Within r2SCAN, orthorhombic Sr3Pd2Sn3 (space group Cmcm, orthorhombic) is found to have an average QTAIM atomic volume of Sr of 20.7 Å³, an average QTAIM atomic volume of Pd of 27.8 Å³ and an average QTAIM atomic volume of Sn of 34.2 Å³.
trigonal KTlCaCl6 (space group P-31c, trigonal) was studied in r2SCAN+rVV10, where its electric field gradient V_zz at Ca equals 0.54 ×10²¹ V/m², its (V_xx − V_yy)/V_zz at the Ca site equals 0.00, its Ca quadrupolar coupling constant C_Q (absolute value) equals 0.535 MHz, its highest-frequency Ca NQR line equals 0.115 MHz, its electric field gradient V_zz at Cl equals 12.3 ×10²¹ V/m² and its (V_xx − V_yy)/V_zz at the Cl site equals 0.38.
orthorhombic SrPdAl3 (space group Pnma, orthorhombic) was studied in r2SCAN, where its Pd quadrupolar coupling constant C_Q (absolute value) equals 45.0 MHz and its highest-frequency Pd NQR line equals 13.3 MHz.
Within HSE06, Li2BaGeTeSe3 (space group Cm) is found to have a computed E_gap of 1.79 eV.
orthorhombic BaIn4Se7 (space group Pmn2_1, orthorhombic) was studied in r2SCAN+rVV10, where its energy above the convex hull equals 34 meV per atom, its E_coh equals 3.62 eV/atom and its calculated density equals 5.36 g cm⁻³.
Within r2SCAN, monoclinic UP2O8I (space group C2/m, monoclinic) is found to have an energy offset ΔE to the next same-spin valence band of 0.05 eV.
O vacancy in Ga3VO7 (space group R3m) (site 9b at 0.2 0.8 0.77, in the growth that favours it most) was studied in r2SCAN with HSE06 band edges (remark: further charges may be stable; The perfect crystal gains by a distortion that a defect or a carrier set off in another calculation, so it is probably unstable at 0 K, and these numbers are for the undistorted form), where its formation energy E_f of the defect with charge +2 for a Fermi level at the top of the valence band equals -4.41 eV, its formation energy E_f of the defect with charge +1 for a Fermi level at the top of the valence band equals -1.05 eV and its formation energy E_f of the defect with charge 0 for a Fermi level at the top of the valence band equals 3.10 eV.
monoclinic Ca3TaO6 (space group C2/m, monoclinic) was studied in r2SCAN, where its mean atomic volume equals 13.7 Å^3/atom.